Calculated properties

1. Cl10LiNb2OTe4 (space group P1, No. 1): r²SCAN+rVV10 O quadrupolar coupling constant CQ (absolute value) 0.898 MHz, highest O NQR frequency 0.269 MHz
2. CrO56Si8V15 (space group P1, No. 1): DFT-r2SCAN formation energy per atom -2.55 eV per atom
3. NiSO4 (space group Pmn21): r²SCAN+U rms vibrational amplitude of O in the a direction at 298 K 0.087 Å, root mean square displacement (RMSD) of O along the crystallographic b axis at 298 K 0.084 Å, rms thermal displacement of O atoms parallel to c at 298 K 0.083 Å
4. Mn6Fe7 (space group R-3m), (01-12) surface: DFT-r2SCAN electron work function 4.18 eV
5. S2TeZn3 (space group Cc, No. 9), (010) face: r²SCAN+rVV10 γ_surf 0.50 J/m2
6. ZrCuSiAs-type AsLaMnO: DFT-r2SCAN net magnetic moment μ 0.00 μ_B/atom
7. CuIn0.1Sc0.9O2 (space group R-3m, No. 166), random solid solution: DFT-r2SCAN mean separation between nearest-neighbor indium and oxygen atoms 2.17 Å, mean separation between nearest-neighbor scandium and oxygen atoms 2.12 Å
8. Hf2ZrNb (space group P4/mmm): DFT-r2SCAN net magnetic moment μ 0.00 μ_B/atom